Computed values

Co2GeSi (P21) / r2SCAN / cell volume: 89.92 Å³ / number of atoms in the cell: 8
barium yttrium iron oxide (BaY2FeO6) (R-3, no. 148) / MACE-MPA-0 (machine-learned potential) / cell volume (hexagonal axes, 30 atoms): 471.5 Å³ / volume per atom: 15.72 Å³
BaCu3Sn4O12 (Im-3) / r²SCAN+U / cell volume: 464.8 Å³ / number of atoms in the cell: 40 / volume per atom: 11.62 Å³
zirconium diphosphide (Pnma, no. 62) / r²SCAN+rVV10 / cell volume: 200.6 Å³ / number of atoms in the cell: 12
Ge2WO7 (P-1, no. 2) / r²SCAN+rVV10 / cell volume (Z = 8): 887.2 Å³
Mn4SeS3 (P3m1) / r2SCAN / cell volume: 177.9 Å³ / number of formula units Z: 1
In3PAsSb (P3m1, no. 156) / PET-OMat-S (machine-learned potential) / cell volume (6 atoms): 184.7 Å³ / volume per atom: 30.78 Å³
zirconium titanium platinum silicide (Zr2TiPtSi4) (Pm, no. 6) / r2SCAN / cell volume (Z = 1): 129.0 Å³
V2GeC (P63/mmc) / PBE+D3 / cell volume: 92.00 Å³ / number of formula units Z: 2
barium vanadium oxide (Ba2VO4) (I4/mmm, no. 139) / PBEsol / cell volume: 203.6 Å³ / number of atoms in the cell: 14 / volume per atom: 14.54 Å³
IrAsSe (P2_13, no. 198) / PBEsol / cell volume: 210.0 Å³ / number of formula units Z: 4
(H3O)UO2(PO4) (Pc, no. 7) / r²SCAN+rVV10 / cell volume: 307.9 Å³ / number of formula units Z: 2
Zr2Co2Zn3 intermetallic (C2/m, no. 12) / r2SCAN / cell volume (Z = 2): 215.9 Å³
C5H6N2O4 (P-1, no. 2) / r²SCAN+D3(BJ) / cell volume: 312.9 Å³ / number of formula units Z: 2
mercury lead tin telluride (HgPbSn2Te4) (P2/m, no. 10) / LDA / cell volume (8 atoms): 236.3 Å³ / volume per atom: 29.54 Å³
A15 Nb3Si / HSE12s / cell volume: 130.9 Å³ / number of atoms in the cell: 8
hafnium zirconium platinum sulfide (Hf2ZrPtS8) (C2/m, no. 12) / PBEsol / cell volume (Z = 2): 509.4 Å³
In17CmAs6Se36 (P1, no. 1) / r²SCAN+rVV10 / cell volume: 1648 Å³ / number of atoms in the cell: 60
yttrium nickel antimonide (YNi2Sb) (P6_3/mmc, no. 194) / PBEsol / cell volume: 135.9 Å³ / number of atoms in the cell: 8
copper magnesium oxide (CuMgO2) (P-6m2, no. 187) / LDA / cell volume (Z = 1): 41.76 Å³
niobium cobalt germanide (Nb2Co3Ge) (P6_3/mmc, no. 194) / PBEsol / cell volume (12 atoms): 153.2 Å³ / volume per atom: 12.77 Å³
cesium dodecaborate (Fm-3, no. 202) / r2SCAN / cell volume (Z = 4): 1432 Å³
orthorhombic SiSe2 (Ibam) / r²SCAN+rVV10 / cell volume (12 atoms): 335.9 Å³
Au6Sn7Si3P12 (C2, no. 5) / r²SCAN+rVV10 / cell volume: 1171 Å³ / number of atoms in the cell: 56
Co4Pt5In intermetallic (P4/mmm, no. 123) / LDA / cell volume: 134.1 Å³ / number of formula units Z: 1 / volume per atom: 13.41 Å³
YHfGe2N5 (Cmcm, no. 63) / r2SCAN / cell volume (36 atoms): 412.9 Å³
SnGeTe2 (P4/mmm, no. 123) / SCAN+rVV10 / cell volume: 114.9 Å³ / number of formula units Z: 1 / volume per atom: 28.73 Å³
indium gallium tantalum oxide (InGaTa2O8) (Cm, no. 8) / r2SCAN / cell volume (24 atoms): 322.4 Å³
pyrite-type PbO2 (Pa-3) / r2SCAN / cell volume (12 atoms): 155.3 Å³
Mg3SSe2 (Immm) / HSE06 / cell volume: 233.2 Å³ / number of formula units Z: 2
LiIn2Si2N5 (P2_1, no. 4) / r2SCAN / cell volume (Z = 2): 232.0 Å³
Hf2Ge (I4/mcm) / PBEsol / cell volume (12 atoms): 225.2 Å³